| compound | space group | case | functional | remark | result |
|---|---|---|---|---|---|
| Er1 Sc2 Se6 Tl3 | #12 | - | r2SCAN+rVV10 shifted to the HSE06 gap | - | refractive index at 589 nm (along a) 3.15; refractive index at 589 nm (along b) 3.16; refractive index at 589 nm (perpendicular to the ab plane) 3.39 |
| TiNiPd2 | P4/mmm | - | HSE06 | - | bulk modulus 201 GPa |
| La2 Mn2 O3 Se2 | #139 | (103) face, a half layer of MnO termination above Se, from the bulk band edges | r2SCAN | - | surface ionization energy 4.04 eV |
| Au2 Mn1 Pt1 | #123 | - | r2SCAN | - | absorption of a small sphere in water (400 to 700 nm) 14 μm²/μm³; absorption of a small sphere in water (700 to 1350 nm) 3.3 μm²/μm³ |
| Mo2 Pt1 Rh1 | #65 | under +2.25% shear between [100] and [010] | PBEsol+DMFT | - | computed band gap 0.00 eV |
| CaSiO<sub>3</sub>/4H-SiC gate stack | - | - | r2SCAN with hybrid band edges | a learned potential made the glass | hole barrier 2.576 eV |
| H8 N2 O13 P4 Sn1 | #2 | - | r2SCAN+rVV10 | - | nearest neighbours (N–H) 1.02 Å; nearest neighbours (P–O) 1.46 Å; nearest neighbours (Sn–O) 2.02 Å |
| Mg1 Ni2 Zr1 | #225 | under +2.25% shear between [001] and [110] | r2SCAN | - | lowest optical phonon at the zone centre (negative if imaginary) 110.5 cm⁻¹ |